Calculated properties

r2SCAN gives GaB$_{2}$NSb$_{2}$ (space group P3m1, #156) a unit-cell volume (6 atoms) of 97.84 Å³ and a volume per atom of 16.31 Å³.

r2SCAN gives Ta$_{2}$MgO$_{4}$ (space group Pnnm, #58) a unit-cell volume of 155.3 Å³ and a number of formula units Z of 2.

PET-OMat-S (machine-learned potential) predicts that CeFeCoP2 (space group I-4m2) has a unit-cell volume (Z = 2) of 149.3 Å³ and a volume per atom of 14.93 Å³.

r2SCAN gives tetragonal InTlTe$_{2}$ (space group I4/mcm, #140) a unit-cell volume of 540.6 Å³ and a number of atoms in the cell of 16.